DFT results

indium aluminum arsenide InAl$_{2}$As$_{3}$ (space group P3m1) by r2SCAN meta-GGA => conventional cell volume (Z = 1) 147.8 Å³
RbGaO2 (space group I-42d) by AM05 => conventional cell volume 262.5 Å³, number of formula units Z 4, volume per atom 16.40 Å³
hcp Al by PET-OMat-S (machine-learned potential) => conventional cell volume (2 atoms) 33.02 Å³
MoVSi$_{4}$C$_{6}$ (space group P3m1) by PET-OMat-S (machine-learned potential) => conventional cell volume 132.8 Å³, number of atoms in the cell 12